[r2SCAN] Y3ScAs4 in Cmmm: unscreened Drude plasma energy = 1.91 eV, lowest plasmon energy = 16.38 eV, solar absorptance αs (opaque) = 61 %, luminous transmittance T_lum for a 10 nm thin film = 37 %, spectral width of the hyperbolic regime = 0.00 eV, average interband dielectric loss factor ε″ over the 800–2500 nm band = 6.4
[r2SCAN] Sn3Nb12Ta in Pmmm: unscreened Drude plasma energy = 2.62 eV, lowest principal unscreened plasma frequency = 2.42 eV, lowest plasmon energy = 19.84 eV, plasmonic quality factor −ε1/ε2 at 633 nm = 0.12, solar absorptance αs (opaque) = 37 %, luminous transmittance T_lum for a 10 nm thin film = 18 %
[r2SCAN] Pd6Mg5Y in P2/m: unscreened Drude plasma energy = 5.70 eV, lowest principal unscreened plasma frequency = 4.74 eV, lowest plasmon energy = 11.62 eV, plasmonic quality factor −ε1/ε2 at 633 nm = 0.91, solar absorptance αs (opaque) = 28 %, luminous transmittance T_lum for a 10 nm thin film = 38 %
[r2SCAN] Au3Pd4Sb2 in C2/m: unscreened Drude plasma energy = 5.75 eV, lowest principal unscreened plasma frequency = 3.87 eV, lowest plasmon energy = 12.10 eV, plasmonic quality factor −ε1/ε2 at 633 nm = 0.37, solar absorptance αs (opaque) = 35 %, luminous transmittance T_lum for a 10 nm thin film = 29 %
[r2SCAN] Sc2Pd4GaSn in R-3m: unscreened Drude plasma energy = 4.57 eV, lowest principal unscreened plasma frequency = 4.42 eV, lowest plasmon energy = 13.17 eV, plasmonic quality factor −ε1/ε2 at 633 nm = 0.65, solar absorptance αs (opaque) = 43 %, luminous transmittance T_lum for a 10 nm thin film = 50 %
[r2SCAN] Hf2Mn3Al in P63/mmc: unscreened Drude plasma energy = 2.02 eV, lowest plasmon energy = 17.41 eV, solar absorptance αs (opaque) = 43 %, luminous transmittance T_lum for a 10 nm thin film = 22 %, average interband dielectric loss factor ε″ over the 800–2500 nm band = 40
[r2SCAN] EuRu2GeAs in I4mm: unscreened Drude plasma energy = 3.53 eV, lowest principal unscreened plasma frequency = 3.11 eV, lowest plasmon energy = 13.94 eV, solar absorptance αs (opaque) = 52 %, luminous transmittance T_lum for a 10 nm thin film = 31 %, spectral width of the hyperbolic regime = 0.00 eV
[r2SCAN] SnAlZn2Sr in I4mm: unscreened Drude plasma energy = 4.55 eV, lowest principal unscreened plasma frequency = 3.35 eV, lowest plasmon energy = 12.26 eV, solar absorptance αs (opaque) = 43 %, luminous transmittance T_lum for a 10 nm thin film = 19 %, spectral width of the hyperbolic regime = 0.00 eV
[r2SCAN] InCu6Sc12 in Im-3: unscreened Drude plasma energy = 1.63 eV, lowest plasmon energy = 12.97 eV, plasmonic quality factor −ε1/ε2 at 633 nm = 0.36, solar absorptance αs (opaque) = 41 %, luminous transmittance T_lum for a 10 nm thin film = 29 %, average interband dielectric loss factor ε″ over the 800–2500 nm band = 44
[r2SCAN] Ba2AuIn3Ga4 in P-4m2: unscreened Drude plasma energy = 4.38 eV, lowest principal unscreened plasma frequency = 2.95 eV, lowest plasmon energy = 11.13 eV, plasmonic quality factor −ε1/ε2 at 633 nm = 0.15, solar absorptance αs (opaque) = 38 %, luminous transmittance T_lum for a 10 nm thin film = 22 %
[r2SCAN] Be5Pd6Li in Immm: unscreened Drude plasma energy = 5.98 eV, lowest principal unscreened plasma frequency = 5.71 eV, lowest plasmon energy = 15.96 eV, plasmonic quality factor −ε1/ε2 at 633 nm = 0.39, solar absorptance αs (opaque) = 35 %, luminous transmittance T_lum for a 10 nm thin film = 30 %
[r2SCAN] GaBa2Si in Amm2: unscreened Drude plasma energy = 1.93 eV, lowest principal unscreened plasma frequency = 0.95 eV, lowest plasmon energy = 9.97 eV, solar absorptance αs (opaque) = 58 %, luminous transmittance T_lum for a 10 nm thin film = 33 %, spectral width of the hyperbolic regime = 0.05 eV
[r²SCAN+rVV10] Ag3Po2Cl2 in C2/m: unscreened Drude plasma energy = 2.85 eV, lowest principal unscreened plasma frequency = 1.72 eV, lowest plasmon energy = 12.46 eV, solar absorptance αs (opaque) = 63 %, spectral width of the hyperbolic regime = 0.45 eV
[r2SCAN] PdAu5Zn6 in Immm: unscreened Drude plasma energy = 8.52 eV, lowest principal unscreened plasma frequency = 8.11 eV, lowest plasmon energy = 11.70 eV, plasmonic quality factor −ε1/ε2 at 633 nm = 3.0, solar absorptance αs (opaque) = 18 %, luminous transmittance T_lum for a 10 nm thin film = 45 %
[r2SCAN] Co3Cu2Al8 in Cmmm: unscreened Drude plasma energy = 4.83 eV, lowest principal unscreened plasma frequency = 4.01 eV, lowest plasmon energy = 17.21 eV, plasmonic quality factor −ε1/ε2 at 633 nm = 0.19, solar absorptance αs (opaque) = 40 %, luminous transmittance T_lum for a 10 nm thin film = 35 %
[r2SCAN] AlY6Se3S2 in C2/m: unscreened Drude plasma energy = 3.54 eV, lowest principal unscreened plasma frequency = 2.77 eV, lowest plasmon energy = 16.78 eV, plasmonic quality factor −ε1/ε2 at 633 nm = 0.30, solar absorptance αs (opaque) = 49 %, luminous transmittance T_lum for a 10 nm thin film = 54 %